| formula | space group | theory | best-to-worst-axis S²σ ratio at 600 K, at the electron concentration that maximises the best-axis S²σ | p-type PF_best/PF_worst at 600 K and the optimal doping for the best axis | Fermi surface complexity factor at a hole concentration of 10²¹ cm⁻³ and 600 K |
|---|---|---|---|---|---|
| AlGaGeN4Zn | Pc | Boltzmann transport at a constant relaxation time (r2SCAN's bands fitted to HSE06's, with spin-orbit coupling) | 1.1 | 1.4 | 2.4 |